Computed values

We ran r2SCAN+rVV10 on Ce4Te3S4 (space group C2/m) and found that its electron density of states mass is 1.6 m_e, its effective density of conduction states at 300 K is 4.9e+19 per cm³, its distance to the next conduction band of its spin is 0.19 eV, its hole density of states mass is 35 m_e, its effective density of valence states at 300 K is 5.2e+21 per cm³ and its distance to the next valence band of its spin is 0.00 eV. We ran r2SCAN on rhombohedral pyrochlore La<sub>3</sub>O<sub>14</sub>Sb<sub>3</sub>Zn<sub>2</sub> and found that its electron density of states mass is 0.38 m_e, its effective density of conduction states at 300 K is 6e+18 per cm³, its distance to the next conduction band is 1.10 eV, its hole mass is 1.7 m_e, its hole density of states mass is 3.3 m_e and its effective density of valence states at 300 K is 1.5e+20 per cm³. We ran r2SCAN+rVV10 on tetragonal magnesium selenide (space group I4/m, No. 87) and found that its electron density of states mass is 0.27 m_e, its effective density of conduction states at 300 K is 3.5e+18 per cm³, its distance to the next conduction band is 1.66 eV, its hole mass is 1.6 m_e, its hole density of states mass is 2.4 m_e and its effective density of valence states at 300 K is 9.2e+19 per cm³. When rhombohedral Hf<sub>2</sub>O<sub>12</sub>P<sub>3</sub>Rb (space group R-3c, No. 167) is calculated with r2SCAN, the electron density of states mass is 4.3 m_e, the effective density of conduction states at 300 K is 2.2e+20 per cm³, the distance to the next conduction band is 0.00 eV, the hole mass is 3.1 m_e, the hole density of states mass is 3.0 m_e and the effective density of valence states at 300 K is 1.3e+20 per cm³. When Lu3BiSn4O14 (space group R-3m) is calculated with r2SCAN, the electron density of states mass is 0.50 m_e, the effective density of conduction states at 300 K is 8.8e+18 per cm³, the distance to the next conduction band is 1.63 eV, the hole mass is 2.4 m_e, the hole density of states mass is 7.6 m_e and the effective density of valence states at 300 K is 5.2e+20 per cm³. When tetragonal Ba<sub>3</sub>I<sub>2</sub>O<sub>5</sub>Sc<sub>2</sub> (space group I4/mmm, No. 139) is calculated with r2SCAN+rVV10, the electron density of states mass is 1.4 m_e, the effective density of conduction states at 300 K is 4.3e+19 per cm³, the distance to the next conduction band is 0.10 eV, the hole mass is 1.4 m_e, the hole density of states mass is 2.6 m_e and the effective density of valence states at 300 K is 1.1e+20 per cm³. We ran r2SCAN+U on Cu3Fe2(SeO3)6 (space group P21/c) and found that its electron density of states mass is 20 m_e, its effective density of conduction states at 300 K is 2.3e+21 per cm³, its distance to the next conduction band of its spin is 0.00 eV, its hole mass is 33 m_e, its hole density of states mass is 10 m_e and its effective density of valence states at 300 K is 7.9e+20 per cm³. We ran r2SCAN+U+rVV10 on NaTlFe2I8 (space group C2/m) and found that its electron density of states mass is 14 m_e, its effective density of conduction states at 300 K is 1.3e+21 per cm³, its distance to the next conduction band of its spin is 0.00 eV, its hole mass is 3.8 m_e, its hole density of states mass is 4.6 m_e and its effective density of valence states at 300 K is 2.5e+20 per cm³.